Simulation summary

r2SCAN run on CaSc2PaS6 (R3) finished: Js = 0.049 T
r2SCAN run on CoNiCu (P4/nmm) finished: Js = 0.85 T, spin polarisation at the Fermi level = -54 %
r2SCAN run on NbNiRhIn (F-43m) finished: Js = 0.18 T, spin polarisation at the Fermi level = -57 %
r2SCAN+rVV10 run on Co3AuSb12 (R-3) finished: Js = 0.030 T, spin polarisation at the Fermi level = 8 %
r2SCAN+U run on Cu2Mn3Ti(PO4)6 (P1) finished: Js = 0.25 T
r2SCAN+rVV10 run on KIn2NpI6 (R3) finished: Js = 0.10 T
r2SCAN+rVV10 run on CsAgPuCl5 (C2/c) finished: Js = 0.22 T
r2SCAN+rVV10 run on Rb2CePuS4 (P2/m) finished: Js = 0.20 T
r2SCAN+U run on K3Ag2PuBr9 (C2/m) finished: Js = 0.093 T, spin polarisation at the Fermi level = 81 %
r2SCAN+U run on Cs4NpBr7 (C2/m) finished: Js = 0.085 T
r2SCAN run on Li4Mn3HfS8 (R-3m) finished: Js = 0.16 T, spin polarisation at the Fermi level = 26 %
r2SCAN+U run on CrWMoO6 (P-31c) finished: Js = 0.70 T
r2SCAN run on NaCu2PdCl6 (R-3) finished: Js = 0.052 T, spin polarisation at the Fermi level = 100 %
r2SCAN run on Hf2Mn3Si (P63/mmc) finished: Js = 0.19 T, spin polarisation at the Fermi level = 2 %
r2SCAN+U run on KLi2CeBr6 (R3) finished: Js = 0.038 T
r2SCAN run on Ti8V2Fe (C2/m) finished: Js = 0.049 T, spin polarisation at the Fermi level = 23 %